Computed values

compound  symmetry  method  remark  result
monoclinic Zn₁₁CoMo₁₂O₄₈  C2  r2SCAN+U  the magnetic order is undecided  largest local moment 2.50 Bohr magnetons; magnetisation μ0M 0.01 T; energy of the lowest non-ferromagnetic order relative to the ferromagnetic state 0.0 meV per magnetic atom
monoclinic NiPtGeO₅  P2₁/c  r2SCAN+U  -  largest local moment 1.65 Bohr magnetons; magnetisation μ0M 0.00 T; energy of the lowest non-ferromagnetic order relative to the ferromagnetic state -2 meV per magnetic atom
Eu2Pd3Ag14  R-3m  r2SCAN  the magnetic order is undecided  largest local moment 6.87 Bohr magnetons; magnetisation μ0M 0.45 T; unsigned degree of spin polarisation at EF 18 %; energy of the lowest non-ferromagnetic order relative to the ferromagnetic state 0.0 meV per magnetic atom
orthorhombic NdTiTe₃  Cmcm  r2SCAN+rVV10  4f moments left out  largest local moment 1.28 Bohr magnetons; magnetisation μ0M 0.02 T; unsigned degree of spin polarisation at EF 59 %; energy of the lowest non-ferromagnetic order relative to the ferromagnetic state -9 meV per magnetic atom
MgNi2O3(O2)  Cmcm  r2SCAN  the magnetic order is undecided  largest local moment 1.16 Bohr magnetons; magnetisation μ0M 0.00 T; unsigned degree of spin polarisation at EF 0.00 %; energy of the lowest non-ferromagnetic order relative to the ferromagnetic state -1 meV per magnetic atom
LaYCo2Ni6B2  P6/mmm  PBEsol  -  largest local moment 1.23 Bohr magnetons; magnetisation μ0M 0.00 T; unsigned degree of spin polarisation at EF 0.00 %; energy of the lowest non-ferromagnetic order relative to the ferromagnetic state -13 meV per magnetic atom
tetragonal BaAgZnO₃  P4/nmm  r2SCAN  the magnetic order is undecided  largest local moment 0.59 Bohr magnetons; magnetisation μ0M 0.12 T; unsigned degree of spin polarisation at EF 55 %; energy of the lowest non-ferromagnetic order relative to the ferromagnetic state 1 meV per magnetic atom
monoclinic Mo₃Mn₂C  P2₁  r2SCAN  -  largest local moment 3.35 Bohr magnetons; magnetisation μ0M 0.40 T; unsigned degree of spin polarisation at EF 10 %; energy of the lowest non-ferromagnetic order relative to the ferromagnetic state -57 meV per magnetic atom
orthorhombic ZrVO₃  Pnma  r2SCAN+U  -  largest local moment 2.02 Bohr magnetons; magnetisation μ0M 0.00 T; energy of the lowest non-ferromagnetic order relative to the ferromagnetic state -20 meV per magnetic atom
CrNiSi  Cmcm  r2SCAN  -  largest local moment 3.05 Bohr magnetons; magnetisation μ0M 0.00 T; unsigned degree of spin polarisation at EF 0.00 %; energy of the lowest non-ferromagnetic order relative to the ferromagnetic state -350.3 meV per magnetic atom
monoclinic PrFeO₄  P2/c  r2SCAN  4f moments left out  largest local moment 2.17 Bohr magnetons; magnetisation μ0M 0.00 T; energy of the lowest non-ferromagnetic order relative to the ferromagnetic state -55.4 meV per magnetic atom
monoclinic NiSn₂O₅  Pm  r2SCAN+U+rVV10  the magnetic order is undecided  largest local moment 1.67 Bohr magnetons; magnetisation μ0M 0.05 T; energy of the lowest non-ferromagnetic order relative to the ferromagnetic state -88 meV per magnetic atom
orthorhombic Ta₄V₁₃Cr₃B₁₆  Pmmm  r2SCAN  the magnetic order is undecided  largest local moment 2.40 Bohr magnetons; magnetisation μ0M 0.03 T; unsigned degree of spin polarisation at EF 4 %; energy of the lowest non-ferromagnetic order relative to the ferromagnetic state -183 meV per magnetic atom
AgMnSbO4F2  Immm  r2SCAN+U+rVV10  -  largest local moment 4.22 Bohr magnetons; magnetisation μ0M 0.00 T; energy of the lowest non-ferromagnetic order relative to the ferromagnetic state -18 meV per magnetic atom
A-site-ordered perovskite YCu₃Cr₄O₁₂  -  r2SCAN+U  -  largest local moment 1.93 Bohr magnetons; magnetisation μ0M 0.37 T; unsigned degree of spin polarisation at EF 100 %; energy of the lowest non-ferromagnetic order relative to the ferromagnetic state -84 meV per magnetic atom
tetragonal ordered TiMn₂Sn₀.₅Ge₀.₅  P4/mmm  PBEsol  -  largest local moment 1.17 Bohr magnetons; magnetisation μ0M 0.44 T; unsigned degree of spin polarisation at EF 92 %; energy of the lowest non-ferromagnetic order relative to the ferromagnetic state 33 meV per magnetic atom